Calculated properties

When Eu2CrSnO6 in Fm-3m is calculated with HSE06, the largest absolute integrated magnetization in any Eu atomic sphere is 6.48 μ_B and the largest absolute integrated magnetization in any Cr atomic sphere is 2.38 μ_B.
When the (01-15) surface of Mg2Al2C2S in R-3m is calculated with r²SCAN+rVV10, the surface ionization potential is 4.38 eV.
When melilite-type Sm₂Be₂GeO₇ is calculated with r2SCAN, the K is 163 GPa.
We ran r²SCAN+U on triclinic CuMnO₃ in P1̄, No. 2 (at 300 K) and found that its a-axis lattice thermal conductivity is 17 W/(m K), its lattice thermal conductivity κl in the b direction is 16 W/(m K) and its κL along c is 15 W/(m K).